DFT results

tetragonal Pt₄Pd₅ (space group I4/mmm) was studied in DFT-r2SCAN (remark: elastically unstable), where its volumetric mass density equals 15.9 g/cc.
tetragonal Pt₃NbSi (space group P4/mmm) was studied in DFT-r2SCAN, where its volumetric mass density equals 14.93 g/cc, its E_hull (compound itself excluded from the hull) equals 25 meV atom⁻¹, its E_coh equals 6.39 eV per atom and its D(EF) equals 0.36 per eV per atom.
amorphous As45S55 was studied in r²SCAN+rVV10 (remark: a learned potential made the glass), where its gravimetric density equals 3.222 g/cc, its Young modulus equals 15.643 GPa, its average coordination number Z equals 2.443, its mean bond length equals 2.304 Å and its energy of formation equals -0.057 eV per atom.
tetragonal InCa (space group I4/mmm) was studied in r²SCAN+rVV10, where its volumetric mass density equals 4.63 g/cc, its E_hull (compound itself excluded from the hull) equals -48 meV atom⁻¹, its E_coh equals 3.02 eV per atom and its D(EF) equals 0.38 per eV per atom.
Within r²SCAN+rVV10, a-Hf₂₉.₆Y₄.₄O₆₅.₉ (remark: a learned potential made the glass) is found to have a gravimetric density of 9.056 g/cc, a Young modulus of 157.833 GPa, an average coordination number of the cations of 6.527, a mean bond length of 2.136 Å and an energy of formation of -3.758 eV per atom.
Gd2Mn2O7 (space group Fd-3m) was studied in r²SCAN+U, where its volumetric mass density equals 7.11 g/cc and its E_hull (compound itself excluded from the hull) equals -27 meV atom⁻¹.
orthorhombic W₂Y₂LaN₇ (space group Cmc2₁) was studied in DFT-r2SCAN, where its volumetric mass density equals 8.13 g/cc and its E_coh equals 6.45 eV per atom.
Within DFT-r2SCAN, tetragonal In₈La (space group I4/mmm) (remark: elastically unstable) is found to have a volumetric mass density of 7.32 g/cc.